Crystal & Symmetry & Functional & Remark & Result \\
\hline
In5PAs3Sb & R3m & PET-OMat-S (machine-learned potential) & - & volume of the unit cell (hexagonal axes, 30 atoms) 909.7 Å³ \\
cubic perovskite NbBaO₃ & - & vdW-DF-C09 & - & cell volume V (5 atoms) 68.06 Å³; volume per atom 13.61 Å³ \\
rhombohedral NiPt & R3̄m, No. 166 & CHGNet 0.3.0 (machine-learned potential) & - & cell volume V (hexagonal axes) 80.96 Å³; number of formula units Z 3 \\
trigonal MoW₂Ta₃LaS₁₂ & P3, No. 143 & r2SCAN+rVV10 & - & unit cell volume 372.6 Å³; number of atoms in the cell 19; volume per atom 19.61 Å³ \\
tetragonal Mn₂P & P4/nmm, No. 129 & DFT (PBEsol) & not the ground state & unit cell volume 68.16 Å³; number of formula units Z 2 \\
HfCrSi & Pnma & DFT (r2SCAN) & - & unit cell volume 190.0 Å³; number of atoms in the cell 12 \\
tetragonal VBa₂O₄ & I4/mmm, No. 139 & DFT-LDA & - & unit-cell volume (14 atoms) 197.8 Å³; volume per atom 14.13 Å³ \\
rhombohedral YCsO₂ & R3̄m, No. 166 & DFT (r2SCAN) & - & unit cell volume (hexagonal axes) 222.0 Å³; number of formula units Z 3; volume per atom 18.50 Å³ \\
CsCl-type AuSc & - & SCAN & - & unit-cell volume (2 atoms) 37.74 Å³ \\
monoclinic Ta₃Bi₂RbCs₂O₁₂ & P2₁/m, No. 11 & r2SCAN+rVV10 & - & volume of the conventional unit cell 770.8 Å³; number of atoms in the cell 40 \\
orthorhombic MoW₃O₁₂ & Pmm2, No. 25 & CHGNet 0.3.0 (machine-learned potential) & - & unit cell volume 231.7 Å³; number of formula units Z 1 \\
rhombohedral WLa₆O₁₂ & R3̄, No. 148 & DFT (r2SCAN) & - & unit cell volume (hexagonal axes, Z = 3) 913.7 Å³ \\